Computed values

Formula & Space group & Case & Functional & Result \\
\hline
(110)-oriented half-Heusler NiMgSb surface & - & outermost layer NiMgSb, subsurface NiMgSb & r2SCAN & Mg surface-atom displacement along the outward normal, referenced to the slab center -0.01 angstrom; Ni surface-atom displacement along the outward normal, referenced to the slab center -0.16 angstrom; Sb surface-atom displacement along the outward normal, referenced to the slab center 0.02 angstrom \\
TaSb4 & C2/c & on the lattice of VSb4 & PBEsol & theoretical band gap 0.0 eV \\
Mg$_5$P$_3$O$_{12}$F & P6$_3$/m, #176 & - & G₀W₀@r2SCAN & theoretical direct QP gap (G₀W₀+SOC) 9.15 eV; theoretical offset of the smallest direct gap above the band gap in G0W0 with SOC 0.12 eV \\
Cd$_4$MgSe$_2$Te$_3$ & R3m, #160 & - & PET-OMat-S (machine-learned potential) & incompressibility 38 GPa \\